We ran DFT-r2SCAN on Ce3Pr2NdN6 in C2/m and found that its product of resistivity and electron mean free path along the least favourable axis is 42.6 ×10⁻¹⁶ Ω m².

When CuOSc3 in Pm-3m is calculated with DFT-r2SCAN, the magnetization M is 0.00 μ_B/atom.

We ran DFT-HSE06 on Cs4SnTe4 in I-42m and found that its calculated Eg (direct) is 2.52 eV.

When BeCu2SiS4 in I-4 is calculated with DFT-r2SCAN, the energy relative to the I-42m ordering is -34.62 meV/atom.

We ran r²SCAN+U on CrO6SmTe in P-31c and found that its largest local spin moment inside an atomic sphere, neglecting 4f moments is 2.43 Bohr magnetons.

When Ba2PtSe in R-3m is calculated with r²SCAN + SOC, the r2SCAN gap with SOC is 1.61 eV.

We ran DFT-r2SCAN on SnP2O7 in Pa-3 and found that its elastic stiffness C11 is 219 GPa, its elastic stiffness C12 is 66.1 GPa and its elastic stiffness C44 is 8.0 GPa.

When Cu7In in Fm-3m is calculated with PET-MAD-S 1.6 (machine-learned potential), the bulk modulus B is 124 GPa.